| Crystal | Space group | Theory | Result |
|---|---|---|---|
| Ta₄WRu | P4/mmm, #123 | DFT (r2SCAN) | volume of the conventional unit cell (6 atoms) 100.9 Å³; volume per atom 16.81 Å³ |
| Pd5Ge | C2/m | PET-MAD-S 1.6 (machine-learned potential) | conventional cell volume 358.4 Å³; number of formula units Z 4; volume per atom 14.93 Å³ |
| Ti₃Mo₃Ge₅ | Cm, #8 | DFT (LDA) | unit cell volume 382.2 Å³; number of atoms in the cell 22; volume per atom 17.37 Å³ |
| LaRhSn | P6̄2m, #189 | DFT-PBE | cell volume 210.0 Å³; number of formula units Z 3 |
| Pb₄SbBr₅ | C2/m, #12 | DFT-PBEsol | unit-cell volume (Z = 2) 718.1 Å³; volume per atom 35.90 Å³ |
| YCuSn3 | Pbcm | DFT (r2SCAN) | cell volume (20 atoms) 464.2 Å³ |
| ZrTa3Al2 | Fmm2 | r²SCAN+SOC | unit-cell volume 428.9 Å³; number of atoms in the cell 24 |
| ScBi₂AlO₆ | P2₁/c, #14 | DFT-PBEsol | volume of the conventional unit cell (20 atoms) 236.7 Å³ |
| Y₂RuIr | Pmma, #51 | DFT (r2SCAN) | volume of the conventional unit cell (8 atoms) 179.0 Å³; volume per atom 22.38 Å³ |
| ordered Mg₀.₅Cd₀.₅Te | P4̄m2, #115 | r²SCAN+rVV10 | volume of the conventional unit cell 136.0 Å³; number of atoms in the cell 4 |
| Sn2SiC3 | Cm | PET-OMat-S (machine-learned potential) | volume of the conventional unit cell 208.7 Å³; number of atoms in the cell 12; volume per atom 17.39 Å³ |
| Dy9Mn5Cu4 | Pmmm | DFT-PBE | volume of the unit cell 394.0 Å³; number of formula units Z 1 |
| defect chalcopyrite cadmium gallium sulfide | - | rev-vdW-DF2 | cell volume (Z = 2) 316.8 Å³ |
| Ti₂V₂Ir | I4/mmm, #139 | DFT (r2SCAN) | conventional cell volume (10 atoms) 145.1 Å³ |
| KAcS2 | R-3m | r²SCAN+rVV10 | unit cell volume (hexagonal axes, Z = 3) 368.4 Å³ |
| TaNb2Si6 | C222 | PET-OMat-S (machine-learned potential) | volume of the unit cell 265.7 Å³; number of formula units Z 2 |
| In₂Al₃BN₆ | P3m1, #156 | MACE-MPA-0 (machine-learned potential) | conventional cell volume 138.6 Å³; number of formula units Z 1 |
| ordered Sn₀.₅Ge₀.₅ | R3̄m, #166 | GFN1-xTB (tight binding) | cell volume (hexagonal axes, 12 atoms) 343.8 Å³ |
| HfTe₂ (hafnium(IV) telluride) | Fd3̄m, #227 | DFT-PBEsol | unit cell volume 1417 Å³; number of formula units Z 16 |
| Cd3ZnO4 | R32 | r²SCAN+rVV10 | unit cell volume (hexagonal axes, 72 atoms) 1310 Å³ |
| RbNaMgO₂ | C2/c, #15 | DFT (r2SCAN) | unit cell volume (20 atoms) 316.2 Å³ |
| Sn₃Si₆C | Imm2, #44 | PET-MAD-S 1.6 (machine-learned potential) | cell volume V 434.0 Å³; number of atoms in the cell 20 |
| Cu₃WO₅ | Pc, #7 | r²SCAN+U | volume of the unit cell 422.6 Å³; number of formula units Z 4 |
| Na₃LaP₂ | P3̄m1, #164 | DFT (r2SCAN) | volume of the conventional unit cell (Z = 1) 134.7 Å³; volume per atom 22.45 Å³ |
| OsO4 | C2/c | rev-vdW-DF2 | unit cell volume 324.0 Å³; number of formula units Z 4 |
| Ca4BiAs | I4mm | DFT (r2SCAN) | unit cell volume (Z = 2) 364.0 Å³ |
| SrRhGa₄Si₂ | P4/mmm, #123 | DFT (r2SCAN) | conventional cell volume 148.6 Å³; number of formula units Z 1; volume per atom 18.57 Å³ |
| K3Be2F7 | C2221 | r²SCAN+rVV10 | unit-cell volume (48 atoms) 710.9 Å³ |
| In₃AsSb₂ | P3m1, #156 | PET-OMAD-S (machine-learned potential) | cell volume 389.2 Å³; number of atoms in the cell 12 |
| Rb2PdF5 | P4/mmm | r²SCAN+rVV10 | cell volume (8 atoms) 148.7 Å³ |
| FeCo2Sn3 | Cmmm | DFT (r2SCAN) | volume of the conventional unit cell (12 atoms) 209.8 Å³ |
| Pt2B | Fm-3m | MS-B86bl | unit cell volume 152.5 Å³; number of atoms in the cell 12 |